First-principles data

Task: estimate the r²SCAN+rVV10 result for a PtSe2(0001)/MnPd(110) junction.
Answer: work of separation 1.39 J/m^2, closest atomic contact across the interface 2.47 Å and contact potential difference Φ(PtSe2) − Φ(MnPd) 0.74 eV

Task: estimate the r²SCAN result for tetragonal La2MgPt3P4 (space group P-4m2, #115).
Answer: ħω_p (intraband, unscreened) 2.51 eV, minimum unscreened ħω_p over polarizations 1.93 eV, lowest plasmon excitation energy 16.70 eV, solar absorptance α_s (opaque) 52 %, visible light transmittance of a 10 nm film 32 % and bandwidth of hyperbolic dispersion 0.00 eV

Q: What does r²SCAN+rVV10 give for tetragonal Cs3In5Ga4 (space group I-4m2, #119)?
A: The ΔH_f is -0.27 eV/atom.

Q: What does HSE give for cubic PbTe2 (001) (space group Pa-3, #205) (3.8 Å thick layer) (remark: doubtful: it includes the strain energy of another functional's geometry)?
A: The surface energy γ is 0.28 J/m^2.

Q: What does r²SCAN+U+rVV10 give for triclinic V6O5F19 (space group P1, #1)?
A: The conduction-band mass along the layers is 17 m_0, the m_e* (DOS) is 19 m_0, the effective conduction band density of states (300 K) is 2e+21 cm^-3, the energy separation to the next conduction band of the same spin is 0.00 eV, the hole effective mass m_p* is 47 m_0 and the effective mass of holes within the layers is 31 m_0.

Q: What does r²SCAN+U give for mawbyite (PbFe2(AsO4)2(OH)2)?
A: The maximum atomic magnetic moment μ_max is 3.99 μB, the saturation magnetisation μ_0M_s is 0.00 T and the energy change from FM to the most stable non-FM ordering is -30 meV per magnetic atom.

Q: What does r²SCAN give for Co2Al9 (space group P21/c)?
A: The Co 3d projected DOS at the Fermi level (states/eV per Co atom) is 0.33 and the Al 3p projected DOS at the Fermi level (states/eV per Al atom) is 0.15.

Q: What does r²SCAN give for Y2Cu2Sn (space group P4/mbm)?
A: The B_0 is 80 GPa.

Q: What does r²SCAN+rVV10 give for K2Hg3Ge2S8 (space group C2)?
A: The K/μ is 2.08, the longitudinal wave velocity is 2.97 km s⁻¹, the S-wave velocity V_S is 1.61 km s⁻¹, the mean sound velocity v_m is 1.79 km s⁻¹, the T_D is 181 K and the theoretical minimum κ_L is 0.40 W m⁻¹ K⁻¹.

Task: estimate the r²SCAN result for triclinic La5In3S (space group P-1, #2).
Answer: average Bader charge of La 1.22 e, average Bader charge of In -1.56 e and average Bader charge of S -1.44 e

Task: estimate the r²SCAN result for hexagonal HfTaAlC (space group P-6m2, #187).
Answer: ΔH_f -0.69 eV/atom

Q: What does r²SCAN+rVV10 give for monoclinic ZrNbVWO10 (space group P2, #3)?
A: The average volume per atom is 13.5 Å³ per atom.

Q: What does r²SCAN+rVV10 give for VSbO5 (space group P2/c)?
A: The E_compound − E_competing phases is 19 meV/atom.

Task: estimate the r²SCAN+rVV10 result for monoclinic LiNi4CoO6 (space group C2/m, #12).
Answer: modulus of elasticity in shear 105 GPa and elastic modulus (E) 268 GPa

Q: What does GGA-PBEsol give for orthorhombic CoCrO4 (110) (space group Cmcm, #63) (4.5 Å thick layer)?
A: The average DOS within approximately ±0.2 eV of the Fermi level is 0.343 states/eV per atom, the spin polarization around the Fermi energy is 14.31 % and the maximum site-projected spin moment is 0.456 μB.

Q: What does r²SCAN+rVV10 give for monoclinic SrBi2O4 (space group C2/m, #12)?
A: The E_exf is 22.0 meV Å⁻², the E_exfoliation is 41 meV/atom and the single-layer ionisation potential is 4.90 eV.

Q: What does r²SCAN give for orthorhombic ThCoC2 (space group Amm2, #38)?
A: The R at λ = 450 nm is 43 %, the R at λ = 550 nm is 45 %, the R at λ = 633 nm is 45 % and the R at λ = 650 nm is 44 %.

Q: What does LAK give for tetragonal ordered ZnS0.75Se0.25 (space group I4/mmm, #139) (remark: doubtful: the gap is so narrow that the bands may be crossed or inverted)?
A: The calculated band gap E_g is 0.14 eV.

Task: estimate the SCAN result for monoclinic YLuH2O2S2 (space group Pm, #6).
Answer: average volume per atom 14.9 Å³ per atom

Q: What does r²SCAN give for tetragonal Pt2TaAl (space group P4/mmm, #123)?
A: The Pt 5d projected DOS at the Fermi level (states/eV per Pt atom) is 0.44, the Ta 5d projected DOS at the Fermi level (states/eV per Ta atom) is 0.89 and the Al 3p projected DOS at the Fermi level (states/eV per Al atom) is 0.25.

Task: estimate the r²SCAN+rVV10 result for monoclinic NbOI3 (space group C2, #5).
Answer: hole effective mass along the b axis 0.37 m_0, hole effective mass at 5° from the c* axis 4.7 m_0 and hole effective mass at 5 degrees from the crystallographic a direction 39 m_0

Task: estimate the r²SCAN result for hexagonal DyNiP (space group P63/mmc, #194).
Answer: volume-specific absorption cross-section σ_abs/V of a small sphere in H₂O (400–700 nm) 21 μm²/μm³ and volume-specific absorption cross-section σ_abs/V of a small sphere in H₂O (700–1350 nm) 7.0 μm²/μm³

Task: estimate the r²SCAN+rVV10 result for monoclinic Ga2Te2S (space group Cc, #9) (at 300 kelvin).
Answer: frequency at 50% cumulative lattice thermal conductivity for 100 nm grains 35 cm^-1 and frequency at 90% cumulative lattice thermal conductivity for 100 nm grains 93 cm^-1

Q: What does r²SCAN give for Ga3SiO6 (space group R-3)?
A: The ΔH_f is -1.97 eV/atom.

Task: estimate the r²SCAN result for Mg deposited on Ge(001).
Answer: γ_int 0.160 J/m^2

Q: What does r²SCAN+rVV10 give for monoclinic CsCu2AtCl2 (space group P21/m, #11)?
A: The hole eff. mass (4° from c) is 4.9 m_0, the hole effective mass along the b axis is 5.2 m_0 and the hole eff. mass (4° from bc-plane normal) is 17 m_0.

Task: estimate the r²SCAN + spin-orbit coupling result for holes in Ba3ZrTi2O9 (space group P-3m1).
Answer: thermopower at 300 K for a doping level of 1e+18 cm⁻³ 743 uV/K, thermopower at 300 K for a doping level of 1e+19 cm⁻³ 545 uV/K, thermopower at 300 K for a doping level of 1e+20 cm⁻³ 349 uV/K and thermopower at 300 K for a doping level of 1e+21 cm⁻³ 163 uV/K

Q: What does HSE give for triclinic C8H7O9Tb (space group P-1, #2) (remark: 4f levels left out)?
A: The calculated band gap E_g is 6.13 eV.

Q: What does r²SCAN shifted to the HSE06 gap give for CaSnGe2O6 (space group C2/c)?
A: The calculated absorption onset relative to the band gap is 0.17 eV, the absorption threshold for vertical transitions at α = 10 μm⁻¹ is 3.66 eV, the direct optical absorption coefficient α at λ = 589 nm is 0.00 per μm and the ideal solar cell efficiency η (thickness L = 0.5 μm, direct absorption) is 7.2 %.

Q: What does GGA-PBEsol give for cubic Cs2KRhF6 (space group Fm-3m, #225)?
A: The lowest zone-center optical phonon frequency (negative if imaginary) is 58.87 cm^-1, the average electronic part of the relative permittivity is 2.560, the static refractive index n(0) averaged over directions is 1.600 and the birefringence n_∥ − n_⊥ relative to the optic axis is 0.000.

As measured, HfV2 (Fd-3m) has a C11 of 128 GPa (Laves C15, 200 K), a C12 of 102 GPa (Laves C15, 200 K) and a C44 of 17 GPa (Laves C15, 200 K).
Q: What does revTPSS give for C15 HfV2 (remark: from a calculation that gave no moduli)?
A: The elastic modulus C11 is 158 GPa, the elastic modulus C12 is 154 GPa, the elastic modulus C13 is 154 GPa, the elastic modulus C33 is 158 GPa, the elastic modulus C44 is 0.6 GPa and the elastic modulus C66 is 0.6 GPa.

Q: What does GGA-PBEsol give for RbNaMg2P2 (space group P4mm) (remark: doubtful)?
A: The static relative permittivity is 14.1.